Simulation summary

Crystal, Symmetry, Functional, Remark, Result
cubic Ba₂BiInO₆, Fm-3m, r2SCAN+rVV10, -, magnetic moment per formula unit 0.00 μB
hexagonal SrRh₃B₂, P6/mmm, r²SCAN, -, total spin moment per formula unit 0.00 μB
rhombohedral K₂OsRuO₆, R-3m, r²SCAN, doubtful, total magnetic moment per formula unit 0.01 μB
tetragonal FeAgNi, I4mm, MN15-L, another spin order may be lower, magnetic moment 3.82 μB per formula unit
orthorhombic Gd₃FeO₆, Cmc2₁, r²SCAN, the magnetic order is undecided, total spin moment per formula unit 9.0 μB
orthorhombic RbNiPu₂Se₄, Cmcm, r2SCAN+rVV10, -, total spin moment 0.00 μB/formula unit
trigonal MnPt₂Co, P3m1, r²SCAN, not the ground state, net moment 6.21 μB/formula unit
orthorhombic LaYSeS₂, Cmc2₁, r2SCAN+rVV10, -, total magnetic moment 0.00 μB per formula unit
rhombohedral LiAlC, R-3m, r2SCAN+rVV10, -, net moment 0.00 μB per formula unit
YZr3N4, P4/mmm, r²SCAN, -, total magnetic moment per formula unit 0.00 μB
tetragonal FePd₂Pt₅, I4/mmm, r²SCAN, -, magnetic moment 5.96 μB per formula unit
orthorhombic Tl₂Pt₃S₄, Fmmm, r²SCAN, -, net magnetic moment per formula unit 0.00 μB
Rb2MoI4Br2, I4/mmm, HSE06, another spin order may be lower, total spin moment per formula unit 2.00 μB
orthorhombic CrZrV₂O₆, Ibca, r²SCAN, -, net magnetic moment per formula unit 0.00 μB
tetragonal Mo₂Fe₃Al, P4/mmm, PBEsol, another spin order may be lower, net magnetic moment 2.28 μB/formula unit
orthorhombic Li₄Ti₃O₈, F222, r2SCAN+U, -, magnetic moment per formula unit 0.00 μB